{"compound": "V4NiGa", "space_group": "Cmmm", "method": "AM05", "density of states within about 0.2 eV of the Fermi level [states/eV per atom]": 1.529}